Co1 Pt4 (No. 87) by DFT-r2SCAN -> electrons per atom (filled shells, Co 3d) 7.6, band centre from the Fermi level (filled shells, Co 3d) -2.68 eV, electrons per atom (filled shells, Pt 5d) 9.0, band centre from the Fermi level (filled shells, Pt 5d) -3.55 eV
Br2 Se2 U1 (No. 12) by r2SCAN+rVV10 -> electrons per atom (filled shells, U 6d) 2.3, electrons per atom (filled shells, U 5f) 2.9, band centre from the valence band top (filled shells, U 5f) -0.49 eV, electrons per atom (filled shells, Se 4p) 4.1, band centre from the valence band top (filled shells, Se 4p) -2.55 eV, electrons per atom (filled shells, Br 4p) 5.2
Sr2Nb2O7 (Cmc21) by DFT-r2SCAN -> electrons per atom (filled shells, Nb 4d) 2.6, band centre from the valence band top (filled shells, Nb 4d) -3.44 eV, electrons per atom (filled shells, O 2p) 5.0, band centre from the valence band top (filled shells, O 2p) -2.00 eV
Ge1 P2 Sr1 (No. 122) by DFT-r2SCAN -> electrons per atom (filled shells, Ge 4s) 1.2, band centre from the valence band top (filled shells, Ge 4s) -10.38 eV, electrons per atom (filled shells, Ge 4p) 2.5, electrons per atom (filled shells, P 3p) 4.1, band centre from the valence band top (filled shells, P 3p) -2.77 eV
Ge2 Ir1 Sc6 (No. 189) by DFT-r2SCAN -> electrons per atom (filled shells, Ge 4p) 3.5, band centre from the Fermi level (filled shells, Ge 4p) -2.50 eV
Co1 Ga3 La3 Si2 (No. 189) by DFT-r2SCAN -> electrons per atom (filled shells, Ga 4s) 1.1, band centre from the Fermi level (filled shells, Ga 4s) -6.34 eV, electrons per atom (filled shells, Ga 4p) 2.0, band centre from the Fermi level (filled shells, Ga 4p) -2.98 eV, electrons per atom (filled shells, Si 3p) 2.8, band centre from the Fermi level (filled shells, Si 3p) -2.19 eV
Bi2 Ru1 Sc6 (No. 189) by DFT-r2SCAN -> electrons per atom (filled shells, Bi 6p) 4.0, band centre from the Fermi level (filled shells, Bi 6p) -3.21 eV
Al1 Cl6 Rb2 Tl1 (No. 14) by r2SCAN+rVV10 -> electrons per atom (filled shells, Cl 3p) 5.6, band centre from the valence band top (filled shells, Cl 3p) -1.79 eV
Ag1 Ca2 Sn2 (No. 12) by DFT-r2SCAN -> electrons per atom (filled shells, Ag 4d) 9.8, band centre from the Fermi level (filled shells, Ag 4d) -5.10 eV, electrons per atom (filled shells, Sn 5s) 1.6, band centre from the Fermi level (filled shells, Sn 5s) -7.30 eV, electrons per atom (filled shells, Sn 5p) 3.7, band centre from the Fermi level (filled shells, Sn 5p) -2.02 eV
Hf1 O6 Sc1 W1 (No. 102) by r2SCAN+U -> electrons per atom (filled shells, Sc 3d) 1.1, band centre from the valence band top (filled shells, Sc 3d) -4.36 eV, electrons per atom (filled shells, Hf 5d) 1.6, band centre from the valence band top (filled shells, Hf 5d) -4.87 eV, electrons per atom (filled shells, W 5d) 3.2, band centre from the valence band top (filled shells, W 5d) -4.76 eV
As1 Ba6 Bi2 S1 (No. 14) by r2SCAN+rVV10 -> electrons per atom (filled shells, As 4s) 1.8, band centre from the Fermi level (filled shells, As 4s) -9.82 eV, electrons per atom (filled shells, As 4p) 5.0, band centre from the Fermi level (filled shells, As 4p) -1.91 eV, electrons per atom (filled shells, S 3p) 5.5, band centre from the Fermi level (filled shells, S 3p) -3.82 eV
C12H12CoN10O2 (Aea2) by r2SCAN+rVV10 -> electrons per atom (filled shells, Co 3d) 7.2, band centre from the valence band top (filled shells, Co 3d) -1.75 eV, electrons per atom (filled shells, C 2p) 2.5, band centre from the valence band top (filled shells, C 2p) -5.57 eV, electrons per atom (filled shells, O 2p) 5.1, band centre from the valence band top (filled shells, O 2p) -5.72 eV
Ca5 O1 Sb3 (No. 140) by r2SCAN+rVV10 -> electrons per atom (filled shells, Sb 5s) 1.8, band centre from the Fermi level (filled shells, Sb 5s) -8.76 eV, electrons per atom (filled shells, Sb 5p) 4.8, band centre from the Fermi level (filled shells, Sb 5p) -1.87 eV, electrons per atom (filled shells, O 2p) 5.4, band centre from the Fermi level (filled shells, O 2p) -3.85 eV
Rh5 Sb5 Ta4 (No. 82) by DFT-r2SCAN -> electrons per atom (filled shells, Ta 5d) 3.8, band centre from the valence band top (filled shells, Ta 5d) -2.36 eV, electrons per atom (filled shells, Rh 4d) 8.3, band centre from the valence band top (filled shells, Rh 4d) -3.05 eV, electrons per atom (filled shells, Sb 5s) 1.5, band centre from the valence band top (filled shells, Sb 5s) -9.81 eV
Mn1 Nb1 Pd14 (No. 123) by DFT-r2SCAN -> electrons per atom (filled shells, Nb 4d) 3.8, band centre from the Fermi level (filled shells, Nb 4d) -3.39 eV, electrons per atom (filled shells, Mn 3d) 5.4, band centre from the Fermi level (filled shells, Mn 3d) -2.97 eV, electrons per atom (filled shells, Pd 4d) 9.3, band centre from the Fermi level (filled shells, Pd 4d) -2.69 eV
C16H12F3NO2 (No. 2) by r2SCAN+rVV10 -> electrons per atom (filled shells, N 2p) 1.8, band centre from the valence band top (filled shells, N 2p) -8.55 eV, electrons per atom (filled shells, F 2p) 5.1, band centre from the valence band top (filled shells, F 2p) -6.42 eV
In3 Na4 O24 Sc1 Si8 (No. 5) by DFT-r2SCAN -> electrons per atom (filled shells, Si 3p) 0.9, band centre from the valence band top (filled shells, Si 3p) -4.22 eV, electrons per atom (filled shells, O 2p) 5.1, band centre from the valence band top (filled shells, O 2p) -2.39 eV
C32H34N4O10 (No. 2) by r2SCAN+rVV10 -> electrons per atom (filled shells, C 2p) 2.6, band centre from the valence band top (filled shells, C 2p) -5.68 eV, electrons per atom (filled shells, H 1s) 0.6, band centre from the valence band top (filled shells, H 1s) -6.00 eV, electrons per atom (filled shells, O 2p) 4.6, band centre from the valence band top (filled shells, O 2p) -4.57 eV
Ag5 Au5 In1 (No. 2) by DFT-r2SCAN -> electrons per atom (filled shells, In 5p) 2.5, band centre from the Fermi level (filled shells, In 5p) -3.55 eV
Ba2 In6 Pt1 Rh1 (No. 71) by DFT-r2SCAN -> electrons per atom (filled shells, In 5s) 1.3, band centre from the Fermi level (filled shells, In 5s) -5.97 eV, electrons per atom (filled shells, In 5p) 2.2, band centre from the Fermi level (filled shells, In 5p) -2.92 eV
Ce1 K2 Pa2 Se6 (No. 12) by r2SCAN+rVV10 -> electrons per atom (filled shells, K 3p) 6.0, band centre from the Fermi level (filled shells, K 3p) -15.27 eV, electrons per atom (filled shells, Ce 5d) 1.7, electrons per atom (filled shells, Ce 4f) 1.2, band centre from the Fermi level (filled shells, Ce 4f) -0.88 eV, electrons per atom (filled shells, Pa 6d) 2.3
Ag2 Cs3 F9 (No. 164) by DFT-r2SCAN -> electrons per atom (filled shells, Cs 5p) 6.0, band centre from the valence band top (filled shells, Cs 5p) -4.81 eV, electrons per atom (filled shells, Ag 4d) 9.0, band centre from the valence band top (filled shells, Ag 4d) -3.33 eV, electrons per atom (filled shells, F 2p) 5.6, band centre from the valence band top (filled shells, F 2p) -2.01 eV
Pd3 Pt1 Si4 Y2 (No. 115) by DFT-r2SCAN -> electrons per atom (filled shells, Y 4d) 2.1, band centre from the Fermi level (filled shells, Y 4d) -2.69 eV, electrons per atom (filled shells, Pd 4d) 9.2, band centre from the Fermi level (filled shells, Pd 4d) -4.47 eV, electrons per atom (filled shells, Pt 5d) 9.0, band centre from the Fermi level (filled shells, Pt 5d) -4.28 eV
Ca2AgAu3Ga4 (P-4m2) by DFT-r2SCAN -> electrons per atom (filled shells, Ag 4d) 9.7, band centre from the Fermi level (filled shells, Ag 4d) -5.34 eV, electrons per atom (filled shells, Au 5d) 9.6, band centre from the Fermi level (filled shells, Au 5d) -5.26 eV, electrons per atom (filled shells, Ga 4s) 1.4, band centre from the Fermi level (filled shells, Ga 4s) -6.50 eV
Ir1 Lu1 Sn1 (No. 189) by DFT-r2SCAN -> electrons per atom (filled shells, Sn 5s) 1.3, band centre from the Fermi level (filled shells, Sn 5s) -8.08 eV, electrons per atom (filled shells, Sn 5p) 2.8, band centre from the Fermi level (filled shells, Sn 5p) -3.36 eV
SrRh2SiAs (I4mm) by DFT-r2SCAN -> electrons per atom (filled shells, Rh 4d) 8.4, band centre from the Fermi level (filled shells, Rh 4d) -3.34 eV, electrons per atom (filled shells, Si 3p) 2.8, band centre from the Fermi level (filled shells, Si 3p) -3.99 eV, electrons per atom (filled shells, As 4s) 1.6, band centre from the Fermi level (filled shells, As 4s) -12.07 eV
Ba1 Sc2 Te4 (No. 63) by r2SCAN+rVV10 -> electrons per atom (filled shells, Ba 5p) 6.0, band centre from the valence band top (filled shells, Ba 5p) -13.31 eV, electrons per atom (filled shells, Sc 3d) 1.7, band centre from the valence band top (filled shells, Sc 3d) -2.38 eV, electrons per atom (filled shells, Te 5s) 1.8, band centre from the valence band top (filled shells, Te 5s) -10.70 eV
Rb4IrSbCl12 (P4/mmm) by r2SCAN+rVV10 -> electrons per atom (filled shells, Rb 4p) 6.0, band centre from the Fermi level (filled shells, Rb 4p) -10.10 eV, electrons per atom (filled shells, Ir 5d) 7.3, band centre from the Fermi level (filled shells, Ir 5d) -2.35 eV, electrons per atom (filled shells, Sb 5s) 1.0, band centre from the Fermi level (filled shells, Sb 5s) -9.95 eV
In1 V5 (No. 65) by DFT-r2SCAN -> electrons per atom (filled shells, V 3d) 3.9, band centre from the Fermi level (filled shells, V 3d) -1.69 eV, electrons per atom (filled shells, In 5s) 1.2, band centre from the Fermi level (filled shells, In 5s) -6.62 eV, electrons per atom (filled shells, In 5p) 2.7, band centre from the Fermi level (filled shells, In 5p) -3.02 eV
Hf4 In5 Rh2 (No. 10) by DFT-r2SCAN -> electrons per atom (filled shells, Hf 5d) 3.0, band centre from the Fermi level (filled shells, Hf 5d) -2.54 eV, electrons per atom (filled shells, Rh 4d) 8.2, band centre from the Fermi level (filled shells, Rh 4d) -3.38 eV, electrons per atom (filled shells, In 5s) 1.1, band centre from the Fermi level (filled shells, In 5s) -5.99 eV
beta-LiPb (Pm-3m) by DFT-r2SCAN -> electrons per atom (filled shells, Pb 6s) 1.7, band centre from the Fermi level (filled shells, Pb 6s) -8.46 eV, electrons per atom (filled shells, Pb 6p) 2.9, band centre from the Fermi level (filled shells, Pb 6p) -2.13 eV
alpha-CaZn2(PO4)2 by DFT-r2SCAN -> electrons per atom (filled shells, Zn 3d) 9.9, band centre from the valence band top (filled shells, Zn 3d) -4.09 eV, electrons per atom (filled shells, P 3p) 1.0, band centre from the valence band top (filled shells, P 3p) -5.03 eV, electrons per atom (filled shells, O 2p) 5.2, band centre from the valence band top (filled shells, O 2p) -2.86 eV